Calculations on Pd2Au2Bi in P4/mbm with GGA-PBEsol yield a unit cell volume (10 atoms) of 183.1 Å³.

Calculations on Ag<sub>2</sub>CaO<sub>4</sub> in I4<sub>1</sub>/a with r²SCAN yield a cell volume (28 atoms) of 354.6 Å³.

Calculations on Ga<sub>2</sub>Fe<sub>9</sub>Si in I4/mmm with PET-OMat-S (machine-learned potential) yield a volume of the conventional unit cell (Z = 2) of 276.4 Å³.

With r²SCAN, we obtain for CdCa<sub>2</sub>P<sub>2</sub> in P3m1 a unit cell volume of 121.8 Å³, a number of formula units Z of 1 and a volume per atom of 24.35 Å³.

Calculations on NiPdGe<sub>2</sub> in P4mm with GGA-PBEsol yield a volume of the unit cell of 56.64 Å³ and a number of atoms in the cell of 4.

Calculations on Pt<sub>2</sub>Mo<sub>5</sub>Ta in P-4m2 with GGA-PBEsol yield a cell volume V (Z = 1) of 124.1 Å³ and a volume per atom of 15.51 Å³.

With r²SCAN, we obtain for AlB2-type Ga<sub>2</sub>Ba in P6/mmm a cell volume of 87.25 Å³ and a number of atoms in the cell of 3.

Calculations on nickel monosulfide (NiS) in Pmma with r2SCAN+rVV10 yield a unit cell volume (4 atoms) of 67.04 Å³ and a volume per atom of 16.76 Å³.

Calculations on GeRhF<sub>6</sub> in R-3 with SevenNet-l3i5 (machine-learned potential) yield a cell volume V (hexagonal axes, 24 atoms) of 304.3 Å³.

With GGA-PBEsol, we obtain for BiCoLa<sub>3</sub> in I4/mcm a volume of the unit cell (Z = 4) of 577.0 Å³.

With optB88-vdW, we obtain for TaMo2W3 in P4/mmm a volume of the unit cell of 97.96 Å³ and a number of atoms in the cell of 6.

With MS2, we obtain for Pb<sub>2</sub>Pd in I4/mcm a unit cell volume of 272.8 Å³, a number of formula units Z of 4 and a volume per atom of 22.73 Å³.

With DFT-LDA, we obtain for Ge<sub>2</sub>SbAlSe<sub>5</sub> in P3m1 a unit cell volume of 197.4 Å³ and a number of atoms in the cell of 9.

With HSE, we obtain for CuYBaTe<sub>3</sub> in Cmcm a volume of the conventional unit cell of 755.8 Å³ and a number of formula units Z of 4.

Calculations on USr<sub>2</sub>K<sub>3</sub>S<sub>6</sub> in C2/m with r2SCAN+rVV10 yield a unit cell volume (Z = 2) of 665.3 Å³ and a volume per atom of 27.72 Å³.

With GGA-PBE, we obtain for tetragonal barium peroxide in I4/mmm a conventional cell volume of 101.7 Å³ and a number of formula units Z of 2.

With TPSS, we obtain for SnSO<sub>3</sub> in P2<sub>1</sub>/m a conventional cell volume (10 atoms) of 158.9 Å³.

Calculations on ZnMg<sub>3</sub>S<sub>4</sub> in P3m1 with MACE-MPA-0 (machine-learned potential) yield a cell volume (8 atoms) of 179.6 Å³.

With DFT-LDA, we obtain for Ni<sub>4</sub>SiGe<sub>3</sub> in Pm a volume of the conventional unit cell of 99.75 Å³ and a number of formula units Z of 1.

Calculations on Al<sub>2</sub>Cu<sub>5</sub>Pt in R-3m with EAM (force field) yield a unit cell volume (hexagonal axes) of 309.5 Å³ and a number of atoms in the cell of 24.

With r²SCAN, we obtain for Cu<sub>4</sub>AcCa in Immm a cell volume (Z = 2) of 253.3 Å³.

With GGA-PBEsol, we obtain for Pt<sub>3</sub>HfB in Pm-3m a unit-cell volume (5 atoms) of 75.24 Å³.

With PET-OMat-S (machine-learned potential), we obtain for MoHfN<sub>2</sub> in P4/mmm a volume of the unit cell of 131.6 Å³, a number of atoms in the cell of 12 and a volume per atom of 10.97 Å³.

With GGA-PBEsol, we obtain for In<sub>2</sub>Cu<sub>2</sub>Te<sub>3</sub>S in C2 a cell volume V of 433.6 Å³ and a number of formula units Z of 2.